{"compound": "Sc4Fe7Ge6", "space_group": "Im-3m", "method": "DFT (r2SCAN)", "V_zz at the Sc nucleus [×10²¹ V/m²]": 4.79, "(V_xx − V_yy)/V_zz at the Sc site": 0.00, "magnitude of the Sc quadrupole coupling constant [MHz]": 25.5, "frequency of the uppermost Sc NQR line [MHz]": 5.46, "V_zz at the Ge nucleus [×10²¹ V/m²]": 4.72, "(V_xx − V_yy)/V_zz at the Ge site": 0.00}
{"compound": "scheelite-type sodium technetate(VII)", "method": "DFT (r2SCAN)", "V_zz at the Na nucleus [×10²¹ V/m²]": -0.41, "(V_xx − V_yy)/V_zz at the Na site": 0.00, "magnitude of the Na quadrupole coupling constant [MHz]": 1.04, "frequency of the uppermost Na NQR line [MHz]": 0.520, "V_zz at the Tc nucleus [×10²¹ V/m²]": 2.99, "(V_xx − V_yy)/V_zz at the Tc site": 0.00}
{"compound": "magnesium hafnate (MgHfO3)", "space_group": "Pnma, no. 62", "method": "DFT (r2SCAN)", "V_zz at the Mg nucleus [×10²¹ V/m²]": -1.63, "(V_xx − V_yy)/V_zz at the Mg site": 0.22, "magnitude of the Mg quadrupole coupling constant [MHz]": 7.84, "frequency of the uppermost Mg NQR line [MHz]": 2.33, "V_zz at the Hf nucleus [×10²¹ V/m²]": 17.6, "(V_xx − V_yy)/V_zz at the Hf site": 0.21}
{"compound": "C20H22F4O6S2", "space_group": "C2, no. 5", "method": "r2SCAN+rVV10", "V_zz at the S nucleus [×10²¹ V/m²]": 7.31, "(V_xx − V_yy)/V_zz at the S site": 0.02, "magnitude of the S quadrupole coupling constant [MHz]": 12.3, "frequency of the uppermost S NQR line [MHz]": 6.13}
{"compound": "Sc3Zr3RuBi2", "space_group": "P-62m", "method": "DFT (r2SCAN)", "V_zz at the Bi nucleus [×10²¹ V/m²]": 2.49, "(V_xx − V_yy)/V_zz at the Bi site": 0.00, "magnitude of the Bi quadrupole coupling constant [MHz]": 25.4, "frequency of the uppermost Bi NQR line [MHz]": 4.23}
{"compound": "Zr6Rh7Al16", "space_group": "Fm-3m, no. 225", "method": "DFT (r2SCAN)", "V_zz at the Zr nucleus [×10²¹ V/m²]": 9.10, "(V_xx − V_yy)/V_zz at the Zr site": 0.00, "magnitude of the Zr quadrupole coupling constant [MHz]": 38.7, "frequency of the uppermost Zr NQR line [MHz]": 11.6}
{"compound": "Mg2Pt5GaB2", "space_group": "P4/mbm, no. 127", "method": "DFT (r2SCAN)", "V_zz at the Mg nucleus [×10²¹ V/m²]": 0.80, "(V_xx − V_yy)/V_zz at the Mg site": 0.48, "magnitude of the Mg quadrupole coupling constant [MHz]": 3.85, "frequency of the uppermost Mg NQR line [MHz]": 1.11, "V_zz at the Ga nucleus [×10²¹ V/m²]": 1.96, "(V_xx − V_yy)/V_zz at the Ga site": 0.00}
{"compound": "C16H16N2O10Zn", "space_group": "P1, no. 1", "method": "r2SCAN+rVV10", "V_zz at the Zn nucleus [×10²¹ V/m²]": -1.72, "(V_xx − V_yy)/V_zz at the Zn site": 0.35, "magnitude of the Zn quadrupole coupling constant [MHz]": 5.07, "frequency of the uppermost Zn NQR line [MHz]": 1.49}